GGA-PBEsol run on Ti2SnGeO8 (space group P-1) finished: unit cell volume = 127.1 Å³, number of formula units Z = 1
HSE run on BaNaSF (space group P4/nmm) finished: unit cell volume = 180.8 Å³, number of formula units Z = 2